First-principles data

## wolframite indium tantalate [No. 13], on the lattice of YTaO4
AM05 results
remark: doubtful
effective mass of electrons: 1.07 m₀

## YSn3 [Pm-3m], on the lattice of YIn3
r²SCAN results
lowest Γ-point phonon frequency excluding acoustic modes (imaginary reported as negative): 73.16 cm^-1
electron-phonon coupling constant λ: 1.039
average distance an electron travels between collisions at 300 K: 4.634 nm

## AlCu3 [P-6m2]
RPBE results
volume: 13.2 Å^3/atom

## trizinc diantimonide [No. 224]
GGA-PBE results
remark: doubtful
average DOS within approximately ±0.2 eV of the Fermi level: 0.254 states/eV per atom

## zinc molybdate [No. 215]
r2SCAN+D4 results
ΔEf: -1.95 eV per atom
measured: ZnMoO4 (P-1): formation enthalpy -1139.7 kJ/mol

## Cu₂Li₂TeO₆ [No. 12]
r²SCAN results
density ρ: 5.14 g/cm³
energy above the convex hull of competing phases: 16 meV per atom
energy of cohesion: 4.08 eV per atom

## rock-salt magnesium selenide
r²SCAN results
effective mass of electrons: 0.30 m₀

## magnesium nickel titanium oxide MgNiTi₂O₆ [No. 146]
PBEsol, harmonic results
highest phonon frequency calculated with PBEsol: 737 cm^-1
most negative imaginary-mode wavenumber calculated with the PBEsol functional (0 if none): 0 cm^-1
lowest non-acoustic phonon frequency at Γ using the PBEsol functional (negative values denote imaginary modes): 212 cm^-1

## Sm₂CaCF₄ [No. 166]
r²SCAN results
remark: 4f moments left out
net magnetization: 0.00 Bohr magnetons per atom

## Cs₂HBr [No. 166]
r²SCAN results
net magnetization: 0.00 Bohr magnetons per atom

## magnesium zinc selenide MgZnSe₂ [No. 156]
LDA results
elastic stiffness coefficient c13: 39.87 GPa
elastic stiffness coefficient c33: 105.1 GPa
elastic stiffness coefficient c44: 16.16 GPa
VRH Poisson's ratio: 0.346
polycrystalline longitudinal elastic wave velocity vl: 4.444 km/s
transverse acoustic velocity vT in polycrystalline form: 2.158 km/s

## iron phosphide Fe₇P [No. 229], double counting: fixed, kelvin: 600
PBEsol+DMFT at 600 K with a fixed double counting results
smaller of the magnetic-ion shares of the valence and conduction band edge states in DMFT, taken as 0 when no gap exists or a wide band sets it: 0.0 %